First-principles data

Bi3Sb3Te8 (C2/m) by AM05 → density of states within about 0.4 eV of the Fermi energy 0.385 states/eV per atom
Mn3Zn22 (C2/m) by r2SCAN meta-GGA → cell volume per atom 14.4 Å^3/atom
Cs2K2Cd4AsP3 (Cm), at 1 GPa by DFT (PBEsol) (remark: without LO-TO splitting) → highest phonon wavenumber at q = 0 (without LO–TO splitting) 307 cm-1
RuBi4I2 (I4/m) by HSE06 hybrid DFT → calculated electronic band gap 1.08 eV